Calculated properties

We ran PET-OMat-S (machine-learned potential) on InTl₃Ba₄P₄ (space group Cm) and found that its energy of formation is -0.66 eV per atom. When In₃Hg₂Ag₃Te₈ (space group P4̄) is calculated with HSE06 with spin–orbit coupling, the undoped conductivity over relaxation time (a, 300 K) is 8.4e-05 ×10¹⁸ per Ω m s, the undoped conductivity over relaxation time (a, 600 K) is 0.025 ×10¹⁸ per Ω m s, the undoped conductivity over relaxation time (a, 900 K) is 0.21 ×10¹⁸ per Ω m s, the undoped conductivity over relaxation time (c, 300 K) is 8.7e-05 ×10¹⁸ per Ω m s, the undoped conductivity over relaxation time (c, 600 K) is 0.025 ×10¹⁸ per Ω m s and the undoped conductivity over relaxation time (c, 900 K) is 0.21 ×10¹⁸ per Ω m s.